Crystal & Symmetry & System & Theory & Remark & Result \\
\hline
AlCaPd$_{2}$ & P6$_{3}$/mmc, #194 & - & DFT (r2SCAN) & - & ρλ product along the least favorable axis 14.9 ×10⁻¹⁶ Ω m² \\
MnN$_{2}$O$_{8}$Sr$_{2}$ & C2/m, #12 & - & DFT (PBEsol) & - & highest spin magnetic moment among all atomic sites 3.907 Bohr magnetons \\
Cu$_{2}$YZn$_{2}$ & I4/mmm, #139 & - & DFT (r2SCAN) & - & E$_{form}$ -0.26 eV atom⁻¹ \\
Be$_{23}$Ti$_{6}$ & Fm-3m, #225 & - & DFT (r2SCAN) & - & 450 nm reflectance 56 %; 550 nm reflectance 53 %; 633 nm reflectance 55 %; 650 nm reflectance 55 % \\
Ca6Mg2P & Fm-3m & - & DFT (r2SCAN) & - & magnetization 0.024 T; spin polarisation at the Fermi level -7 % \\
InPu(1 1 0) surface & P4/mmm, #123 & d$_{slab}$ = 11.0 Å & DFT (PBEsol) & - & mean nearest-neighbour distance 3.093 Å; height difference between the highest and lowest nuclei in the film 8.867 Å; minimum nearest-neighbour distance 3.049 Å \\
Ba$_{3}$O$_{9}$Sc$_{2}$W & P-3m1, #164 & - & DFT (PBEsol) & - & bulk elastic modulus 144 GPa \\
Se$_{4}$SiTl$_{4}$ & C2/c, #15 & - & r2SCAN+rVV10 & - & shortest Si–Se bond length 2.28 Å; shortest Tl–Se bond length 3.01 Å \\
HfMgO$_{6}$W & R3, #146 & - & DFT (r2SCAN) & - & bulk elastic modulus 138 GPa \\
Ga$_{2}$Mo$_{5}$Ti & P-4m2, #115 & - & DFT (r2SCAN) & - & orbital-resolved DOS at E$_{F}$ for Ti 3d (eV⁻¹ per Ti atom) 0.94; orbital-resolved DOS at E$_{F}$ for Mo 4d (eV⁻¹ per Mo atom) 0.54; orbital-resolved DOS at E$_{F}$ for Ga 4s (eV⁻¹ per Ga atom) 0.031; orbital-resolved DOS at E$_{F}$ for Ga 4p (eV⁻¹ per Ga atom) 0.19 \\
Al$_{2}$As$_{2}$CsO$_{7}$Rb & Imm2, #44 & - & DFT (r2SCAN) & - & E_above_hull 9 meV atom⁻¹; energy of cohesion 4.94 eV atom⁻¹; ρ$_{calc}$ 3.73 g/cc \\
Sn$_{3}$Zr$_{2}$ & C2/m, #12 & - & DFT (r2SCAN) & - & principal EFG component V$_{zz}$ at the Zr site -4.73 ×10²¹ V/m²; EFG asymmetry (Zr) 0.31; absolute value of eQV_zz/h at the zirconium nucleus 20.1 MHz; Zr NQR frequency ν$_{NQR}$ (highest line) 5.93 MHz \\
MnO$_{3}$Pb & C2/c, #15 & - & r2SCAN+U & - & average Bader volume of Pb 18.4 Å³; average Bader volume of Mn 6.6 Å³; average Bader volume of O 11.3 Å³ \\
antiperovskite AlCY$_{3}$ & - & holes & r2SCAN + SOC & The undoped crystal's own electrons and holes change the coefficient by 10 μV/K or more up to 10²⁰ per cm³ at 300 K, up to 10²¹ at 600 K and up to 10²¹ at 900 K, and the second set's often at heavier doping and lower temperature too. Those values, of which some even have their sign reversed, hang on the overlap, and on giving electrons and holes the same relaxation time. r2SCAN can close a real gap. HSE06 gives these bands no gap & Seebeck coefficient α for a doping density of 1e+18/cm³ at 600 K -27 μV/K; Seebeck coefficient α for a doping density of 1e+19/cm³ at 600 K -25 μV/K; Seebeck coefficient α for a doping density of 1e+20/cm³ at 600 K -3 μV/K; Seebeck coefficient α for a doping density of 1e+21/cm³ at 600 K 89 μV/K \\
Ag$_{3}$Ba$_{6}$Te$_{14}$Tl & P6$_{3}$/mcm, #193 & temperature: 300 & Boltzmann equation in r2SCAN+rVV10 & - & mean fractional phonon linewidth ⟨Γ/ω⟩ at T = 300 K from vdW-corrected r²SCAN 4.2 %; off-diagonal share of the phonon thermal conductivity at 300 K (r2SCAN including dispersion interactions) 36 % \\
S$_{2}$TeY$_{2}$ & P-3m1, #164 & - & r2SCAN+rVV10 shifted to the HSE06 gap & - & ordinary refractive index at 589 nm 2.84; RI at 589 nm (along c) 2.78 \\
B$_{2}$CrMo$_{2}$ & Immm, #71 & - & DFT (r2SCAN) & - & position of the reflectivity dip 390 nm; reflectance at the dip minimum 46 % \\
LaZnIn3 & I4mm & - & DFT (r2SCAN) & - & ρλ product along the least favorable axis 62.9 ×10⁻¹⁶ Ω m² \\
AlCuIrMg & F-43m, #216 & - & DFT (r2SCAN) & - & shortest Ir–Al bond length 2.62 Å; shortest Mg–Cu bond length 2.62 Å; shortest Mg–Ir bond length 2.62 Å \\
CeSn3 & Pm-3m & (100) surface, ending in 2 Sn over CeSn and, on the other side, ending in CeSn over 2 Sn & DFT (r2SCAN) & - & surface energy γ̄ (mean of top and bottom surfaces) 0.72 J m⁻²; mean tensile surface stress τ (in-plane average) 1.4 N/m \\
Al$_{2}$GaLiN$_{4}$Sr & P-1, #2 & - & DFT (r2SCAN) & - & bulk elastic modulus 134 GPa \\
CsK2AsO4 & I-42m & (100) surface, 12.7 Å film & r2SCAN+D3(BJ) & - & CBM depth below vacuum 1.73 eV \\
B$_{2}$O$_{6}$RaSn & R-3, #148 & N$_{O}$ defect, 1 out of 18 & hybrid DFT (HSE06) & - & substitution energy 4.88 eV \\
a-Si$_{0.56}$Zr$_{0.23}$B$_{0.21}$O$_{0.947}$N$_{0.632}$ & - & - & r2SCAN+rVV10 & a learned potential made the glass & constant-volume specific heat (harmonic approximation, 500 K) 0.805 J/(g K); constant-volume specific heat (harmonic approximation, 600 K) 0.858 J/(g K) \\
C$_{7}$H$_{13}$ClN$_{2}$O & P-1, #2 & - & r2SCAN+rVV10 & - & shortest H–O bond length 0.99 Å; shortest H–N bond length 1.05 Å; shortest C–H bond length 1.09 Å; shortest C–N bond length 1.28 Å; nearest-neighbour spacing d(C–C) 1.34 Å; shortest H–Cl bond length 2.01 Å \\
Cu$_{5}$Ta(1 0 1) surface & P4/mmm, #123 & d$_{slab}$ = 5.2 Å & DFT (PBEsol) & - & vacuum work function 4.64 eV \\
F$_{11}$NaPdZr$_{2}$ & C2/m, #12 & - & DFT (r2SCAN) & - & c-axis hole mass m$_{h}$,c 33 m₀; m$_{h}$* along b 41 m₀ \\
Sc3Ru3Ge2Si & P-62m & - & MACE-MPA-0 (machine-learned potential) & - & minimum optical phonon frequency ω$_{min}$ at the Γ point (imaginary modes negative) 115.6 cm^-1 \\
AgFe(SeO3)2 & Pna21 & - & r2SCAN+U & - & P$_{sp}$ 1.1 μC/cm²; barrier height for polarisation switching, upper bound 4.4 meV atom⁻¹; potential-well depth of the polar phase (upper limit) 4.4 meV atom⁻¹; intrinsic coercive field E$_{c}$ (upper bound) 73.2 MV/cm; energy of the nonpolar reference structure relative to the polar phase 4.4 meV atom⁻¹ \\
Ca$_{2}$Ga$_{4}$Mg$_{3}$ & Cmce, #64 & - & DFT (r2SCAN) & - & average partial charge on calcium by Bader partitioning 1.32 e; average partial charge on magnesium by Bader partitioning 1.39 e; average partial charge on gallium by Bader partitioning -1.71 e \\
Pt4Ag5 & I4/mmm & (110) surface, 12.0 Å film & r2SCAN+SOC & - & DOS near E$_{F}$ (about ±0.2 eV) 0.671 states/eV per atom \\
AsCrNiO$_{6}$ & P4$_{2}$nm, #102 & - & r2SCAN+U & - & calculated band gap in the semiconducting spin channel 2.59 eV \\